Simulation summary

When Co1 La1 Si3 [I4mm] is calculated with r2SCAN, the ρ(300 K) is 28.0 uOhm cm.
We ran r2SCAN on In1 Pd2 Sm2 [P4/mbm] and found that its ρ(300 K) is 39.0 uOhm cm.